Simulation summary

Calculations on Ge5 Y2 (Pmmn) with r²SCAN yield an energy above hull of 38 meV/atom, a cohesive energy of 4.50 eV/atom, a states at Fermi level of 0.33 per eV per atom, an unenhanced Sommerfeld coefficient of 5.53 mJ/(mol K²) and a density of 6.10 g/cm³.
With r²SCAN, we obtain for Ga4 In3 Zn2 (C2/m) an energy above hull of 83 meV/atom, a cohesive energy of 2.31 eV/atom, a states at Fermi level of 0.37 per eV per atom, an unenhanced Sommerfeld coefficient of 7.74 mJ/(mol K²) and a density of 6.75 g/cm³.
With r²SCAN, we obtain for Bi1 O6 Os1 Pb1 (P3̄1c) an energy above hull of 39 meV/atom, a cohesive energy of 4.51 eV/atom, a states at Fermi level of 0.32 per eV per atom, an unenhanced Sommerfeld coefficient of 6.84 mJ/(mol K²), a density of 8.66 g/cm³ and a formation energy with spin-orbit coupling of -1.060 eV/atom.
With r²SCAN, we obtain for Mn1 Sc2 Si2 Ti1 (P4̄m2) an energy above hull of 1 meV/atom, a cohesive energy of 4.93 eV/atom, a states at Fermi level of 0.53 per eV per atom, an unenhanced Sommerfeld coefficient of 7.56 mJ/(mol K²) and a density of 3.97 g/cm³.
Calculations on HfZr6Ti (Amm2) with r²SCAN yield an energy above hull of 51 meV/atom, a cohesive energy of 5.61 eV/atom, a states at Fermi level of 0.78 per eV per atom, an unenhanced Sommerfeld coefficient of 14.80 mJ/(mol K²), a density of 7.11 g/cm³ and a formation energy with spin-orbit coupling of 0.038 eV/atom.
Calculations on Ba4 Ge1 Pd3 (Pmm2) with r²SCAN yield an energy above hull of 53 meV/atom, a cohesive energy of 3.63 eV/atom, a states at Fermi level of 0.52 per eV per atom, an unenhanced Sommerfeld coefficient of 9.84 mJ/(mol K²) and a density of 6.15 g/cm³.
Calculations on Ca5 Cd3 (P4/mmm) with r²SCAN yield an energy above hull of 3 meV/atom, a cohesive energy of 1.99 eV/atom, a states at Fermi level of 0.76 per eV per atom, an unenhanced Sommerfeld coefficient of 14.40 mJ/(mol K²) and a density of 3.53 g/cm³.
Calculations on Ca2Pd3Bi2 (C2/m) with r²SCAN yield an energy above hull of 72 meV/atom, a cohesive energy of 3.66 eV/atom, a states at Fermi level of 0.44 per eV per atom, an unenhanced Sommerfeld coefficient of 7.28 mJ/(mol K²), a density of 8.41 g/cm³ and a formation energy with spin-orbit coupling of -0.627 eV/atom.
Calculations on Ge2 Pd1 Ru1 Sr1 (I4̄m2) with r²SCAN yield an energy above hull of 0.0 meV/atom, a cohesive energy of 4.64 eV/atom, a states at Fermi level of 0.29 per eV per atom, an unenhanced Sommerfeld coefficient of 3.45 mJ/(mol K²) and a density of 7.54 g/cm³.
Calculations on Ge2 Ni1 Y3 Zn3 (P6̄2m) with r²SCAN yield an energy above hull of 0.0 meV/atom, a cohesive energy of 3.95 eV/atom, a states at Fermi level of 0.36 per eV per atom, an unenhanced Sommerfeld coefficient of 7.74 mJ/(mol K²) and a density of 6.51 g/cm³.
Calculations on CaPt3B (P4mm) with r²SCAN yield an energy above hull of 36 meV/atom, a cohesive energy of 5.84 eV/atom, a states at Fermi level of 0.31 per eV per atom, an unenhanced Sommerfeld coefficient of 3.70 mJ/(mol K²), a density of 13.45 g/cm³ and a formation energy with spin-orbit coupling of -0.734 eV/atom.
Calculations on Ag1 N1 Te2 (Cmmm) with r2SCAN+rVV10 yield an energy above hull of 105 meV/atom, a cohesive energy of 3.18 eV/atom, a states at Fermi level of 0.32 per eV per atom, an unenhanced Sommerfeld coefficient of 3.00 mJ/(mol K²), a density of 5.15 g/cm³ and a formation energy with spin-orbit coupling of 0.058 eV/atom.